First-principles data

## InMg7 (Fm-3m)
PBEsol+D3 results
unit-cell volume (32 atoms): 694.6 Å³

## Th2Zn (I4/mcm)
r²SCAN results
unit-cell volume: 322.9 Å³
number of atoms in the cell: 12